DFT results

Compound, Space group, Method, Sommerfeld coefficient [mJ/(mol K²)]
cubic Laves phase Pt2Sr, -, PBEsol with the coupling to phonons, 8.61
YBeBr, P-3m1, PBEsol with the coupling to phonons, 8.53
Tc3TaC, Pm-3m, PBEsol with the coupling to phonons, 12.92
NbCoLiSe4, P3m1, PBEsol with the coupling to phonons, 15.24
ThSbTe, P4/nmm, PBEsol with the coupling to phonons, 3.96
PbAgLu, P63mc, PBEsol with the coupling to phonons, 1.23
Pd2AgCd, I4/mmm, PBEsol with the coupling to phonons, 2.71
1T-ZrTe2, P-3m1, PBEsol with the coupling to phonons, 3.80